Compound & Space group & Functional & Result \\
\hline
In2AlP3 & I-4m2 & r²SCAN+rVV10 & unit cell volume 283.8 Å³; number of formula units Z 2 \\
B1 ZnO & - & PBEsol & unit cell volume (Z = 4) 78.09 Å³ \\